- trigonal Na2YO2 (space group P-3m1, #164): r2SCAN+rVV10 cell volume (10 atoms) 175.2 Å³
- tetragonal BaAuSeF (space group P4/nmm, #129): SG4 cell volume 169.0 Å³, number of formula units Z 2, volume per atom 21.12 Å³
- trigonal ordered BaAl1.5Ga0.5O4 (space group P3, #143): DFT (PBEsol) cell volume 209.9 Å³, number of atoms in the cell 14
- tetragonal osmium disilicide (space group P4/mmm, #123): SevenNet-l3i5 (machine-learned potential) cell volume (3 atoms) 44.14 Å³
- ZnIn2ZrS5 (space group P3m1): r2SCAN+rVV10 cell volume 215.3 Å³, number of atoms in the cell 9, volume per atom 23.92 Å³
- tetragonal IrRh4 (space group I4/m, #87): r2SCAN meta-GGA cell volume 138.0 Å³, number of formula units Z 2
- Nb3MoCo8 (space group P-4m2): DFT (PBE) cell volume 150.9 Å³, number of formula units Z 1
- SrZnPdGe2 (space group I-4m2): r2SCAN meta-GGA cell volume 197.7 Å³, number of formula units Z 2, volume per atom 19.77 Å³
- cubic MoMg (space group Pm-3m, #221): DFT (PBE) cell volume 34.08 Å³, number of formula units Z 1, volume per atom 17.04 Å³
- orthorhombic Ti3BeB4C (space group Amm2, #38): r2SCAN meta-GGA cell volume (Z = 2) 154.8 Å³
- BaAu (space group Cmcm): r2SCAN meta-GGA cell volume 269.7 Å³, number of formula units Z 4
- YAuSi (space group P-62m): DFT (PBEsol) cell volume 170.9 Å³, number of formula units Z 3
- trigonal VWSi2C4 (space group P3m1, #156): r2SCAN meta-GGA cell volume (Z = 1) 89.12 Å³, volume per atom 11.14 Å³
- trigonal titania (space group P3121, #152): DFT (PBEsol) cell volume (Z = 3) 177.2 Å³
- rhombohedral NaLiNb2O6 (space group R3, #146): SevenNet-0 (machine-learned potential) cell volume (hexagonal axes) 360.0 Å³, number of formula units Z 3
- cubic Co2FeGa (space group Fm-3m, #225): BEEF-vdW cell volume (16 atoms) 190.2 Å³
- AlGa3P3As (space group Amm2): DFT (PBEsol) cell volume (16 atoms) 333.7 Å³
- monoclinic NaTlFe2Se4 (space group C2, #5): r2SCAN meta-GGA (remark: doubtful: it relaxed to a cell whose proportions differ from the given one's by over 8%) cell volume (Z = 2) 422.9 Å³
- BiAlO3 (space group R3m): DFT (PBEsol) cell volume (hexagonal axes, 15 atoms) 166.5 Å³
- monoclinic GdMoO5 (space group P21/c, #14): r2SCAN meta-GGA cell volume (28 atoms) 416.1 Å³
- tetragonal MnNiAl2 (space group P4/mmm, #123): MACE-MPA-0 (machine-learned potential) cell volume 50.59 Å³, number of atoms in the cell 4
- tetragonal Ag2ZnF4 (space group I4/mmm, #139): DFT (PBEsol) cell volume (Z = 2) 191.4 Å³
- tetragonal TiTcSi (space group P4/nmm, #129): r2SCAN meta-GGA cell volume (Z = 2) 90.48 Å³
- GeSiC2 (space group P-4m2): AM05 cell volume 44.42 Å³, number of formula units Z 1
- wurtzite aluminum arsenide (space group P63mc, #186): PET-MAD-S 1.6 (machine-learned potential) cell volume 91.81 Å³, number of atoms in the cell 4
- tetragonal Ti2FeNiRh2Al2 (space group P-4m2, #115): r2SCAN meta-GGA cell volume 106.2 Å³, number of atoms in the cell 8, volume per atom 13.27 Å³
- trigonal Ba4TaNbO9 (space group P3c1, #158): DFT (PBEsol) cell volume 505.7 Å³, number of formula units Z 2
- orthorhombic LiLaPbP2 (space group Pmmm, #47): DFT (PBE) cell volume 112.9 Å³, number of atoms in the cell 5
- hexagonal Ag9InBi2 (space group P-6m2, #187): DFT (PBE) cell volume 253.5 Å³, number of formula units Z 1, volume per atom 21.13 Å³
- monoclinic Al3O4 (space group C2/m, #12): r2SCAN meta-GGA cell volume (84 atoms) 832.4 Å³
- trigonal La2LuAl3O9 (space group P-3m1, #164): MACE-MPA-0 (machine-learned potential) cell volume (Z = 1) 160.4 Å³, volume per atom 10.69 Å³
- Mg2La2Pd (space group I4/mmm): r2SCAN meta-GGA cell volume 274.3 Å³, number of formula units Z 2